DFT results

Q: What does PBE0 give for AlBP₂ (space group P4̄m2, #115) (uniaxial strain ∥ [100]: +2%, transverse dimensions constant)?
A: The computed band gap is 2.11 eV.

Q: What does PBE+D3(BJ) give for a 2D form of NbSeTe (double layer, interlayer rotation 180°, Se at the Te top site)?
A: The DOS near E_F (about ±0.2 eV) is 1.031 states/eV per atom and the interlayer binding energy E_b of the two sheets is 0.410 J m-2.

Task: estimate the PET-OMat-S (machine-learned potential) result for NbMo₅Pt₂ (space group P4̄m2, #115).
Answer: minimum optical phonon frequency ω_min at the Γ point (imaginary modes negative) 77.81 cm-1

Task: estimate the G0W0 with spin-orbit coupling result for NaLiTe (space group Pnma, #62).
Answer: computed band gap 3.97 eV